Simulation summary

Calculations on Hf<sub>3</sub>Cu<sub>4</sub>Ga<sub>2</sub> [C2/m, monoclinic] with r2SCAN meta-GGA yield an absorption of a small sphere in water (400 to 700 nm) of 18 μm²/μm³ and an absorption of a small sphere in water (700 to 1350 nm) of 6.1 μm²/μm³.
With r2SCAN meta-GGA, we obtain for ScHf<sub>2</sub>Ga<sub>2</sub> [P4/mbm, tetragonal] a resistivity times mean free path along worst axis of 21.0 ×10⁻¹⁶ Ω m² and a spin polarisation of current of 48 %.
Calculations on Ca<sub>2</sub>Rh<sub>5</sub>B<sub>4</sub> (001) [Fmmm, orthorhombic] (2 Rh termination above Ca) with r2SCAN meta-GGA yield a work function of 3.89 eV.
Calculations on La<sub>4</sub>O<sub>4</sub>Se<sub>3</sub>(100) [Amm2] on TlErS<sub>2</sub>(0001) [R-3m] with r²SCAN+rVV10 yield a work of separation of 0.462 J/m², a shortest distance across of 3.12 Å and an interface dipole of 0.433 eV.
Calculations on Ba3Mn2ScO9 [P63/mmc] (at 600 K) with r²SCAN+U yield a median free path (heat carriers) of 20 nm, a median speed (heat carriers) of 3.1 km/s and a median lifetime (heat carriers) of 5.4 ps.
Calculations on PbTaF7 [P21/m] with r2SCAN meta-GGA yield a field gradient Vzz (Pb) of -4.05 ×10²¹ V/m², a field gradient's asymmetry (Pb) of 0.47, a field gradient Vzz (Ta) of -4.71 ×10²¹ V/m², a field gradient's asymmetry (Ta) of 0.31, a quadrupole coupling size (Ta) of 361 MHz and a highest NQR line (Ta) of 76.5 MHz.
Calculations on Sn-119 Mossbauer data on TlAgSnF<sub>6</sub> [P312, trigonal] with r2SCAN meta-GGA yield an isomer shift against CaSnO3 or SnO2 (Sn) of -0.23 mm/s, a quadrupole splitting (Sn) of -0.14 mm/s, a field gradient Vzz (Sn) of 1.67 ×10²¹ V/m² and a field gradient's asymmetry (Sn) of 0.00.
With r2SCAN meta-GGA, we obtain for K2NiF4-type Ba<sub>2</sub>RuO<sub>4</sub> (110) (half a layer of O termination above Ba<sub>2</sub>RuO<sub>2</sub>) a work function of 3.62 eV.
Calculations on AgIn4GaSe8 [P-42m] with r²SCAN and r²SCAN+rVV10 (remark: signs depend on the cell's orientation) yield an electrons' part of the Pockels coefficient (r41) of 3.45 pm/V and an electrons' part of the Pockels coefficient (r63) of 3.44 pm/V.
With r²SCAN+U+rVV10, we obtain for TlCuMnCl<sub>6</sub> [C2, monoclinic] a site moments (Cu) of 0.57 μB and a site moments (Mn) of 3.81 μB.
With r²SCAN+rVV10, we obtain for C<sub>12</sub>H<sub>14</sub>Cl<sub>2</sub>O<sub>4</sub> [C2/c, monoclinic] a volume of 10.1 Å³ per atom.
Calculations on an ultrathin sheet of SnZnS<sub>2</sub> [P6<sub>3</sub>mc, hexagonal] (1 layer) with r²SCAN+rVV10 yield a cleavage energy of 0.64 J/m².
Calculations on a neutral La vacancy (V<sub>La</sub>) in LaCoGe<sub>3</sub> [I4mm, tetragonal] (La-rich) with r2SCAN meta-GGA yield a unrelaxed formation energy of 4.58 eV and a change of net moment of 0.0 μB.
Calculations on La<sub>2</sub>SnAs<sub>4</sub> [P-4m2, tetragonal] with r²SCAN+rVV10 yield an absorption of a small sphere in water (400 to 700 nm) of 16 μm²/μm³ and an absorption of a small sphere in water (700 to 1350 nm) of 6.6 μm²/μm³.
With r2SCAN meta-GGA, we obtain for SrGaGe [P6<sub>3</sub>/mmc, hexagonal] a superconducting gap of 0.55 meV, a gap spread of 38 %, a London penetration depth of 91 nm, a coherence length of 100 nm, a Sommerfeld coefficient with phonon enhancement of 4.2 mJ/(K² mol of formula units) and a states of both spins at Fermi level of 0.34 per eV per atom.
With r2SCAN meta-GGA, we obtain for CuCr<sub>5</sub>Se<sub>8</sub> [F-43m, cubic] (remark: without LO-TO splitting) a highest zone-center phonon of 271 cm⁻¹.